DFT results

tetragonal HfSb2 (P4/nmm, #129) by DFT-r2SCAN -> unit cell volume 145.4 Å³, number of formula units Z 2
orthorhombic Pd3Ag4 (Immm, #71) by DFT-r2SCAN -> cell volume 226.1 Å³, number of atoms in the cell 14
chalcopyrite ZnGeSb2 by MS-PBEl -> unit cell volume 460.1 Å³, number of atoms in the cell 16
monoclinic Cs6K4CuAgSb4 (P2/m, #10) by DFT-PBEsol -> unit cell volume (16 atoms) 630.4 Å³, volume per atom 39.40 Å³